NiGe2SiO7 (P21) was studied in r²SCAN+U (remark: the magnetic order is undecided), where its largest atomic magnetic moment equals 1.71 μ_B, its net magnetization equals 0.20 T and its energy change from FM to the most stable non-FM ordering equals -0.4 meV per magnetic atom. Within r2SCAN meta-GGA, Ti5NiN (C2/m) (remark: the magnetic order is undecided) is found to have a largest atomic magnetic moment of 0.41 μ_B, a net magnetization of 0.04 T and a spin polarization ratio at the Fermi energy (absolute value) of 3 %. BaNb2Co2As4 (Imma) was studied in r2SCAN meta-GGA, where its largest atomic magnetic moment equals 1.33 μ_B, its net magnetization equals 0.00 T, its spin polarization ratio at the Fermi energy (absolute value) equals 0.00 % and its energy change from FM to the most stable non-FM ordering equals -5 meV per magnetic atom. Within r²SCAN+U, NiGeF6 (R-3) is found to have a largest atomic magnetic moment of 1.77 μ_B, a net magnetization of 0.00 T and an energy change from FM to the most stable non-FM ordering of -1 meV per magnetic atom. Within r2SCAN meta-GGA, VWSn (P4/nmm) is found to have a largest atomic magnetic moment of 1.39 μ_B, a net magnetization of 0.30 T, a spin polarization ratio at the Fermi energy (absolute value) of 1 % and an energy change from FM to the most stable non-FM ordering of 6 meV per magnetic atom. SrMn3O4 (I-42m) was studied in r²SCAN+U (remark: the magnetic order is undecided), where its largest atomic magnetic moment equals 4.00 μ_B, its net magnetization equals 0.00 T and its energy change from FM to the most stable non-FM ordering equals -95 meV per magnetic atom. anti-ThCr2Si2-type Ce2BiO2 was studied in r²SCAN+rVV10, where its largest atomic magnetic moment equals 0.77 μ_B, its net magnetization equals 0.00 T and its spin polarization ratio at the Fermi energy (absolute value) equals 0.00 %. TaMnP (Pnma) was studied in r2SCAN meta-GGA, where its largest atomic magnetic moment equals 2.31 μ_B, its net magnetization equals 0.00 T, its spin polarization ratio at the Fermi energy (absolute value) equals 0.00 % and its energy change from FM to the most stable non-FM ordering equals -114 meV per magnetic atom. Within r²SCAN+U, LiYVWO6 (R3) is found to have a largest atomic magnetic moment of 2.00 μ_B, a net magnetization of 0.00 T and an energy change from FM to the most stable non-FM ordering of -7 meV per magnetic atom. Within r²SCAN+U, Mn2Au2O5 (P2/m) is found to have a largest atomic magnetic moment of 3.40 μ_B, a net magnetization of 0.76 T, a spin polarization ratio at the Fermi energy (absolute value) of 69 % and an energy change from FM to the most stable non-FM ordering of 12 meV per magnetic atom. Ni4Ta2O9 (P-3c1) was studied in HSE06 hybrid DFT, where its largest atomic magnetic moment equals 1.72 μ_B, its net magnetization equals 0.00 T and its energy change from FM to the most stable non-FM ordering equals -6 meV per magnetic atom. Within r2SCAN meta-GGA, Zr4V3CrAs4 (P4/mmm) is found to have a largest atomic magnetic moment of 2.98 μ_B, a net magnetization of 0.00 T, a spin polarization ratio at the Fermi energy (absolute value) of 0.00 % and an energy change from FM to the most stable non-FM ordering of -107 meV per magnetic atom. Within r2SCAN meta-GGA, Fe5Ge2 (C2/m) is found to have a largest atomic magnetic moment of 2.74 μ_B, a net magnetization of 1.75 T, a spin polarization ratio at the Fermi energy (absolute value) of 39 % and an energy change from FM to the most stable non-FM ordering of 73 meV per magnetic atom. Zr2Fe7 (C2/m) was studied in r2SCAN meta-GGA, where its largest atomic magnetic moment equals 2.75 μ_B, its net magnetization equals 1.44 T, its spin polarization ratio at the Fermi energy (absolute value) equals 16 % and its energy change from FM to the most stable non-FM ordering equals 73 meV per magnetic atom. Ti2VN3 (P2/c) was studied in r2SCAN meta-GGA, where its largest atomic magnetic moment equals 1.35 μ_B, its net magnetization equals 0.00 T, its spin polarization ratio at the Fermi energy (absolute value) equals 0.00 % and its energy change from FM to the most stable non-FM ordering equals -193 meV per magnetic atom. Li3Mn3Sn2 (C2/m) was studied in r2SCAN meta-GGA, where its largest atomic magnetic moment equals 4.09 μ_B, its net magnetization equals 0.29 T, its spin polarization ratio at the Fermi energy (absolute value) equals 48 % and its energy change from FM to the most stable non-FM ordering equals -179 meV per magnetic atom. Within r2SCAN meta-GGA, TiTaCr (P3m1) (remark: the magnetic order is undecided) is found to have a largest atomic magnetic moment of 0.80 μ_B, a net magnetization of 0.10 T, a spin polarization ratio at the Fermi energy (absolute value) of 5 % and an energy change from FM to the most stable non-FM ordering of 0.0 meV per magnetic atom. Within r²SCAN+U, Ni2V8O15 (C2/c) is found to have a largest atomic magnetic moment of 1.63 μ_B, a net magnetization of 0.47 T, a spin polarization ratio at the Fermi energy (absolute value) of 100 % and an energy change from FM to the most stable non-FM ordering of -28 meV per magnetic atom. Within r2SCAN meta-GGA, Co2AsP (P21/m) is found to have a largest atomic magnetic moment of 0.35 μ_B and a spin polarization ratio at the Fermi energy (absolute value) of 48 %. Within r2SCAN meta-GGA, MnNi3Ge2 (P63/mmc) is found to have a largest atomic magnetic moment of 3.85 μ_B, a net magnetization of 0.00 T, a spin polarization ratio at the Fermi energy (absolute value) of 0.00 % and an energy change from FM to the most stable non-FM ordering of -16 meV per magnetic atom. CoNiBe6 (P4/mmm) was studied in r2SCAN meta-GGA, where its largest atomic magnetic moment equals 0.92 μ_B, its net magnetization equals 0.00 T, its spin polarization ratio at the Fermi energy (absolute value) equals 0.00 % and its energy change from FM to the most stable non-FM ordering equals -27 meV per magnetic atom. Within r2SCAN meta-GGA, FeCo4Al (P4/nmm) is found to have a largest atomic magnetic moment of 3.02 μ_B, a net magnetization of 1.65 T, a spin polarization ratio at the Fermi energy (absolute value) of 51 % and an energy change from FM to the most stable non-FM ordering of 104 meV per magnetic atom. Ta17CrC9 (P3m1) was studied in r2SCAN meta-GGA, where its largest atomic magnetic moment equals 1.94 μ_B, its net magnetization equals 0.00 T, its spin polarization ratio at the Fermi energy (absolute value) equals 0.00 % and its energy change from FM to the most stable non-FM ordering equals -33 meV per magnetic atom. MnAg5Sb2 (Pmm2) was studied in r2SCAN meta-GGA, where its largest atomic magnetic moment equals 4.24 μ_B, its net magnetization equals 0.00 T, its spin polarization ratio at the Fermi energy (absolute value) equals 0.00 % and its energy change from FM to the most stable non-FM ordering equals -56 meV per magnetic atom.